HSE06 run on TiGeSi in Cmmm finished: cell volume per atom = 15.0 Å^3/atom
r2SCAN run on cesium zinc silicide (Cs2ZnSi) in Cmcm finished: cell volume per atom = 38.1 Å^3/atom